Computed values

When Mg7CoMo16O32 (I-42m) is calculated with r2SCAN+U, the cell volume V is 1355 Å³ and the number of atoms in the cell is 112. We ran SevenNet-l3i5 (machine-learned potential) on perovskite LuCrO₃ (remark: not the ground state) and found that its cell volume V is 219.2 Å³ and its number of formula units Z is 4. We ran r2SCAN+U on Fe₂O₃ (Ibca, #73) and found that its cell volume V (Z = 16) is 836.0 Å³ and its volume per atom is 10.45 Å³. When Na₃Pa₂PuTe₆ (C2/m, #12) is calculated with r2SCAN+rVV10, the cell volume V (Z = 2) is 760.8 Å³. We ran DFT (r2SCAN) on Al₂At₃ (I4₁/amd, #141) and found that its cell volume V is 761.1 Å³ and its number of atoms in the cell is 20. We ran PET-OMAD-S (machine-learned potential) on InGa₂AlSbAs₃ (Cm, #8) and found that its cell volume V is 407.8 Å³ and its number of formula units Z is 2. We ran DFT (r2SCAN) on Pd5P (Cmcm) and found that its cell volume V is 350.2 Å³, its number of formula units Z is 4 and its volume per atom is 14.59 Å³. We ran DFT (r2SCAN) on Mg₁₄CrBi (Amm2, #38) and found that its cell volume V is 719.4 Å³ and its number of formula units Z is 2. We ran BEEF-vdW on Nb₂PtAl₃ (Cmmm, #65) and found that its cell volume V is 194.0 Å³ and its number of atoms in the cell is 12. We ran DFT (r2SCAN) on Fe₂Ga₃Al₅ (Fmm2, #42) and found that its cell volume V is 1230 Å³, its number of formula units Z is 8 and its volume per atom is 15.37 Å³. We ran hybrid DFT (HSE06) on IrCu₂Al (F4̄3m, #216) and found that its cell volume V (Z = 4) is 206.3 Å³ and its volume per atom is 12.89 Å³. When MoAu₂ (P6/mmm, #191) is calculated with DFT (r2SCAN), the cell volume V (3 atoms) is 50.43 Å³. When Ca4Ni (Pm-3m) is calculated with LAK, the cell volume V (Z = 1) is 179.4 Å³. When Ca₄ScN₃ (R3̄m, #166) is calculated with DFT (r2SCAN), the cell volume V (hexagonal axes, Z = 3) is 478.8 Å³. We ran r2SCAN+rVV10 on Ge₂Nb₅S₁₀ (Cmcm, #63) and found that its cell volume V is 1308 Å³ and its number of atoms in the cell is 68. We ran DFT (r2SCAN) on Tl₂OsO₆ (P4₂/mnm, #136) and found that its cell volume V is 242.1 Å³ and its number of formula units Z is 2. When Ti3WN5 (R3m) is calculated with DFT (r2SCAN), the cell volume V (hexagonal axes) is 289.2 Å³, the number of formula units Z is 3 and the volume per atom is 10.71 Å³. We ran DFT (PBEsol) on TaTi₃Si₄ (Pmmm, #47) and found that its cell volume V (Z = 1) is 116.3 Å³. We ran DFT (r2SCAN) on hcp Tl and found that its cell volume V (2 atoms) is 59.91 Å³. We ran rev-vdW-DF2 on Ta₂Sn₃S₆Se₄ (P3m1, #156) and found that its cell volume V is 339.3 Å³, its number of formula units Z is 1 and its volume per atom is 22.62 Å³. We ran r2SCANh on K₂B₄O₇ (P1̄, #2) and found that its cell volume V (52 atoms) is 616.7 Å³ and its volume per atom is 11.86 Å³. When B2 RuAl is calculated with DFT (PBEsol), the cell volume V is 26.36 Å³ and the number of formula units Z is 1. We ran DFT (PBEsol) on SnS (Pm-3m) and found that its cell volume V (Z = 1) is 41.71 Å³. We ran DFT (LDA) on wurtzite MgSe and found that its cell volume V (4 atoms) is 101.7 Å³ and its volume per atom is 25.42 Å³. We ran DFT (r2SCAN) on TiRh₂Al₅ (Cm, #8) and found that its cell volume V is 237.1 Å³ and its number of atoms in the cell is 16. We ran DFT (r2SCAN) on smithsonite (ZnCO₃) (R3̄c, #167) and found that its cell volume V (hexagonal axes) is 281.4 Å³ and its number of formula units Z is 6. When Cu₃SiTe₄ (I4̄2m, #121) is calculated with r2SCAN+rVV10, the cell volume V is 404.0 Å³, the number of formula units Z is 2 and the volume per atom is 25.25 Å³. When Cd₃Hg₃S₃TeSe₂ (P31m, #157) is calculated with PET-OMAD-S (machine-learned potential), the cell volume V (12 atoms) is 331.5 Å³ and the volume per atom is 27.62 Å³. When CsTaAs₂ (I4̄2d, #122) is calculated with DFT (LDA), the cell volume V is 568.4 Å³ and the number of atoms in the cell is 16. We ran DFT (r2SCAN) on K5BiO5 (C2) and found that its cell volume V is 434.9 Å³ and its number of formula units Z is 2. When LiAg₇ (Fm3̄m, #225) is calculated with DFT (r2SCAN), the cell volume V is 544.8 Å³ and the number of formula units Z is 4. When AgBiW2O8 (C2/m) is calculated with DFT (r2SCAN), the cell volume V is 646.3 Å³ and the number of atoms in the cell is 48.